Task: estimate the r²SCAN+U result for the rhombohedral AlFeLa2O6(10-11) surface [R-3] (outermost layer O, subsurface half a layer of Al and LaO, from the bulk band edges).
Answer: surface ionization energy 6.31 eV